DFT results

| Formula | Space group | System | Functional | Phonon frequency below which 50% of the heat is carried [cm-1] | Phonon frequency below which 90% of the heat is carried [cm-1] |
|---|---|---|---|---|---|
| AgMn3O8 | C2/m | at 600 K | r²SCAN+U | 59 | 227 |
| half-Heusler TbNiSb | - | 300 K | r2SCAN meta-GGA | 74 | 142 |